Q: What does r²SCAN give for Pd4AgZn5 (P4/mmm)?
A: The optical absorption per unit volume of a small spherical particle in water between 400 and 700 nm is 29 μm²/μm³ and the optical absorption per unit volume of a small spherical particle in water between 700 and 1350 nm is 3.3 μm²/μm³.

Q: What does r²SCAN give for La2CuAu3Si4 (P-4m2)?
A: The per-atom electron population of the occupied Au(5d) states is 9.5, the normalized first moment of the occupied Au 5d projected density of states about EF is -5.96 eV, the per-atom electron population of the occupied Si(3p) states is 3.0 and the normalized first moment of the occupied Si 3p projected density of states about EF is -3.58 eV.

Task: estimate the MACE-MPA-0 (machine-learned potential) result for cubic ZrCoNiSn (F4̄3m).
Answer: GH 45.02 GPa, Young's modulus E in the Hill approximation 123.1 GPa, C11 182.3 GPa, C12 141.0 GPa, C44 75.26 GPa and Hill-averaged Poisson ratio 0.367

Q: What does MN12-L give for cubic Ag₄HF₃ (Pm3̄m)?
A: The mh* (harmonic average over directions) is 0.618 m0.

Task: estimate the r²SCAN result for monoclinic TiW₄ (C2/m) (remark: metallic, and in good metals electrons carry most of the heat).
Answer: K/G 2.47, longitudinal speed of sound 5.02 km/s, transverse wave speed cT 2.57 km/s, Debye velocity 2.88 km/s, Debye temperature (ΘD) 342 K and κ_min 0.90 W/m·K

Q: What does r²SCAN give for trigonal CaBiAsO₆ (P312) ((112̄0)-plane biaxial strain: +1%)?
A: The lattice constant c is 5.077 angstrom, the ρ is 5.841 g/cm^3, the average nearest-neighbor distance ⟨dNN⟩ is 1.941 angstrom, the shortest center-to-vertex distance in the Ca coordination polyhedron is 2.409 angstrom, the maximum first-shell bond length around calcium is 2.429 angstrom and the relative change in the (112̄0) interplanar spacing is -0.724 %.

Task: estimate the r2SCAN + SOC result for holes in Ba2MgBi2 (Ibam) (remark: The undoped crystal's own electrons and holes change the coefficient by 10 μV/K or more up to 10¹⁸ per cm³ at 600 K and up to 10¹⁹ at 900 K, and the second set's often at heavier doping and lower temperature too. Those values hang on the gap, and on giving electrons and holes the same relaxation time. r2SCAN usually makes a gap too narrow. HSE06 gives these bands a gap of 0.51 eV).
Answer: highest power factor normalised by the relaxation time at room temperature with a Seebeck coefficient of magnitude no less than 100 microvolts per K 5.8 ×10¹⁰ W/(m K² s)

Q: What does r²SCAN give for orthorhombic Sc₃HfIn₄ (Pmma)?
A: The hafnium electric field gradient (Vzz) is 6.84 ×10²¹ V/m², the asymmetry parameter of the electric field gradient at Hf is 0.05, the Hf quadrupolar coupling magnitude is 558 MHz and the highest Hf NQR frequency is 119 MHz.

Q: What does r2SCAN+rVV10 with HSE06 band edges give for In incorporated on the Cd sublattice (In_Cd) in hexagonal CdS (P6₃mc) (2b site at fractional coordinates 1/3, 2/3, 0.17, optimal growth conditions for forming this defect)?
A: The formation energy with the Fermi level at midgap is -0.58 eV.

Q: What does r²SCAN give for Sc2NiIn2Sn4 (Cmmm)?
A: The C44 is 47.1 GPa, the C55 is 57.1 GPa and the C66 is 29.0 GPa.

Q: What does HSE06 give for the (001) face of triclinic Ni₂Cu₁₃ (P1̄) (13.9 Å thick layer)?
A: The calculated band gap is 0.0 eV.

Q: What does PET-OMat-S (machine-learned potential) give for V2N (Pnnm)?
A: The volume per atom is 11 Å^3/atom.